We ran r2SCAN+U on F14 Mn4 Ni3 in C2/m, no. 12 and found that its net moment is 14.00 μB/formula unit.
We ran r2SCAN on Co2 Ni1 Ta1 in I-4m2, no. 119 and found that its magnetic moment is 2.05 μB per formula unit.
We ran r2SCAN on Ga1 Ni6 Si1 in P4/mmm, no. 123 and found that its total magnetic moment per formula unit is 1.27 μ_B.
We ran r2SCAN on Au1 P27 Zr26 in Fm-3m, no. 225 and found that its net moment is 0.00 μB/formula unit.